trigonal Bi2LaLi3 (P-3m1), holes in the valence band
functional: r2SCAN with spin–orbit coupling
remark: The undoped crystal's own electrons and holes change the coefficient by 10 μV/K or more up to 10¹⁹ per cm³ at 300 K, up to 10²⁰ at 600 K and up to 10²⁰ at 900 K, and the second set's often at heavier doping and lower temperature too. Those values, of which some even have their sign reversed, hang on the overlap, and on giving electrons and holes the same relaxation time. r2SCAN can close a real gap. HSE06 gives these bands no gap
(S²σ/τ)_max at room temperature: 5.0 ×10¹⁰ W/(m K² s)
(S²σ/τ)_max at T = 600 K: 18 ×10¹⁰ W/(m K² s)
(S²σ/τ)_max at T = 900 K: 39 ×10¹⁰ W/(m K² s)

CaGaSbO5 (C2/c), electrons
functional: HSE06 with spin–orbit coupling
(S²σ/τ)_max at room temperature: 2.5 ×10¹⁰ W/(m K² s)
(S²σ/τ)_max at T = 600 K: 6.8 ×10¹⁰ W/(m K² s)
(S²σ/τ)_max at T = 900 K: 12 ×10¹⁰ W/(m K² s)

spinel Al2CdS4, holes in the valence band
functional: r2SCAN with spin–orbit coupling
(S²σ/τ)_max at room temperature: 37 ×10¹⁰ W/(m K² s)
(S²σ/τ)_max at T = 600 K: 66 ×10¹⁰ W/(m K² s)
(S²σ/τ)_max at T = 900 K: 82 ×10¹⁰ W/(m K² s)

MgZnSe2 (P3m1), holes
functional: HSE06 with spin–orbit coupling
(S²σ/τ)_max at room temperature: 6.7 ×10¹⁰ W/(m K² s)
(S²σ/τ)_max at T = 600 K: 19 ×10¹⁰ W/(m K² s)
(S²σ/τ)_max at T = 900 K: 34 ×10¹⁰ W/(m K² s)

trigonal Cu2BaGeS4 (P3121), holes in the valence band
functional: r2SCAN with spin–orbit coupling
(S²σ/τ)_max at room temperature: 4.6 ×10¹⁰ W/(m K² s)
(S²σ/τ)_max at T = 600 K: 10 ×10¹⁰ W/(m K² s)
(S²σ/τ)_max at T = 900 K: 14 ×10¹⁰ W/(m K² s)

tetragonal Bi2DyO4I (P4/mmm), holes in the valence band
functional: HSE06
(S²σ/τ)_max at room temperature: 17 ×10¹⁰ W/(m K² s)
(S²σ/τ)_max at T = 600 K: 34 ×10¹⁰ W/(m K² s)
(S²σ/τ)_max at T = 900 K: 58 ×10¹⁰ W/(m K² s)

monoclinic SrGeP2O8 (C2/m), electron transport
functional: r2SCAN with spin–orbit coupling
(S²σ/τ)_max at room temperature: 6.9 ×10¹⁰ W/(m K² s)
(S²σ/τ)_max at T = 600 K: 20 ×10¹⁰ W/(m K² s)
(S²σ/τ)_max at T = 900 K: 33 ×10¹⁰ W/(m K² s)

tetragonal SnIn2ZnSb4 (I-42m), electron transport
functional: r2SCAN with spin–orbit coupling
remark: The undoped crystal's own electrons and holes change the coefficient by 10 μV/K or more up to 10¹⁹ per cm³ at 600 K and up to 10¹⁹ at 900 K, and the second set's often at heavier doping and lower temperature too. Those values hang on the gap, and on giving electrons and holes the same relaxation time. r2SCAN usually makes a gap too narrow. HSE06 gives these bands a gap of 0.22 eV
(S²σ/τ)_max at room temperature: 5.2 ×10¹⁰ W/(m K² s)
(S²σ/τ)_max at T = 600 K: 20 ×10¹⁰ W/(m K² s)
(S²σ/τ)_max at T = 900 K: 40 ×10¹⁰ W/(m K² s)

orthorhombic Al4CaBaO8 (Imm2), electron transport
functional: HSE06 with spin–orbit coupling
(S²σ/τ)_max at room temperature: 2.6 ×10¹⁰ W/(m K² s)
(S²σ/τ)_max at T = 600 K: 7.4 ×10¹⁰ W/(m K² s)
(S²σ/τ)_max at T = 900 K: 13 ×10¹⁰ W/(m K² s)

trigonal SnTl2As2S6 (P-3), electron transport
functional: HSE06 with spin–orbit coupling
(S²σ/τ)_max at room temperature: 2.5 ×10¹⁰ W/(m K² s)
(S²σ/τ)_max at T = 600 K: 7.1 ×10¹⁰ W/(m K² s)
(S²σ/τ)_max at T = 900 K: 13 ×10¹⁰ W/(m K² s)

zinc-blende GaP (F-43m), holes in the valence band
functional: HSE06 with spin–orbit coupling
(S²σ/τ)_max at room temperature: 14 ×10¹⁰ W/(m K² s)
(S²σ/τ)_max at T = 600 K: 42 ×10¹⁰ W/(m K² s)
(S²σ/τ)_max at T = 900 K: 76 ×10¹⁰ W/(m K² s)

ZnAlSbTe (R3m), holes
functional: HSE06 with spin–orbit coupling
(S²σ/τ)_max at room temperature: 5.1 ×10¹⁰ W/(m K² s)
(S²σ/τ)_max at T = 600 K: 16 ×10¹⁰ W/(m K² s)
(S²σ/τ)_max at T = 900 K: 30 ×10¹⁰ W/(m K² s)